Formula	Symmetry	System	Functional	Remark	net magnetic moment μ [μ_B/atom]
DyO4Pa	P42/mmc	-	DFT-r2SCAN	4f moments left out	0.00
AgCo	R-3m	P = 6 GPa	DFT-HSE06	-	1.00
AlGdNi	P-62m	-	DFT-r2SCAN	-	2.45
PaRb2S3	C2/m	-	r2SCAN+rVV10	-	0.00
N6NiSc2Ti3	C2/m	-	DFT-r2SCAN	the magnetic order is undecided	0.07
S6Tb3Zr	Pnnm	-	DFT-r2SCAN	4f moments left out	0.00
Mg34SiTe36	P-4m2	-	r2SCAN+rVV10	-	0.00
Co2Fe5Ni	I4/mmm	(001) plane strained biaxially by -1%	DFT-PBEsol	-	2.16